Calculated properties

| Formula | Symmetry | Method | Result |
|---|---|---|---|
| Y4AgAuZn2 | Pmm2 | r2SCAN | unit cell volume (8 atoms) 184.1 Å³ |
| perovskite KCoF3 | Pm-3m | r²SCAN+U, at 300 K with vibrations | unit cell volume 68.30 Å³; number of formula units Z 1 |
| Ba4Nb14O23 | Cmmm | r2SCAN | unit cell volume 1079 Å³; number of formula units Z 2 |
| Ag3SO4F | P-43m | rSCAN | unit cell volume (Z = 1) 123.1 Å³ |
| TaNb2VS10 | Pm | PET-MAD-S 1.6+D3(BJ) (machine-learned potential) | unit cell volume 374.6 Å³; number of formula units Z 1; volume per atom 26.75 Å³ |
| ordered Hg0.5Zn0.5SiBi2 | I-4 | r2SCAN | unit cell volume (16 atoms) 515.8 Å³; volume per atom 32.24 Å³ |
| TiNb | Fd-3m | r2SCAN | unit cell volume 280.8 Å³; number of atoms in the cell 16 |
| U2ReC2 | I4/mmm | r2SCAN | unit cell volume (10 atoms) 150.0 Å³; volume per atom 15.00 Å³ |
| NaLiTa2O6 | R3 | PBEsol | unit cell volume (hexagonal axes) 359.6 Å³; number of formula units Z 3 |
| ZrTaSi4 | P2 | MACE-MPA-0 (machine-learned potential) | unit cell volume (18 atoms) 275.1 Å³ |
| ytterbium niobate (YbNbO4) | I4_1/amd | PBEsol | unit cell volume 330.9 Å³; number of atoms in the cell 24 |
| GdPtSn2 | P4/mmm | MACE-MPA-0 (machine-learned potential) | unit cell volume (4 atoms) 90.49 Å³ |
| HoCu3Cl6 | P31m | r2SCAN | unit cell volume 238.1 Å³; number of atoms in the cell 10 |
| Ge2CO6 | C222 | r2SCAN | unit cell volume 234.0 Å³; number of formula units Z 2; volume per atom 13.00 Å³ |
| Sr3Ni8B8 | P-1 | r2SCAN | unit cell volume (Z = 1) 256.7 Å³ |
| RbCs4F5 | C2/m | PBEsol | unit cell volume 510.4 Å³; number of formula units Z 2 |